CrNi2Pd6 [Fmmm] was studied in r2SCAN, where its density equals 10.7 g/cm³.
Within mBJ, tetragonal ZrPb$_2$O$_2$Se$_2$ [#139] is found to have a hole mass (harmonic mean over directions) of 0.307 m_e.
monoclinic Nb$_3$BaO$_7$N [#8] was studied in r2SCAN, where its electrons per atom (filled shells, Ba 5p) equals 5.9, its band centre from the valence band top (filled shells, Ba 5p) equals -11.54 eV, its electrons per atom (filled shells, Nb 4d) equals 2.6, its band centre from the valence band top (filled shells, Nb 4d) equals -4.22 eV, its electrons per atom (filled shells, O 2p) equals 4.9 and its band centre from the valence band top (filled shells, O 2p) equals -3.30 eV.
Valence-band holes in monoclinic Ga$_2$BaO$_4$ [#9] was studied in HSE06 + SOC (remark: The holes are so heavy that they may hop rather than move in bands, which the calculation assumes), where its highest power factor over relaxation time (300 K) equals 9.9 ×10¹⁰ W/(m K² s), its highest power factor over relaxation time (600 K) equals 12 ×10¹⁰ W/(m K² s) and its highest power factor over relaxation time (900 K) equals 12 ×10¹⁰ W/(m K² s).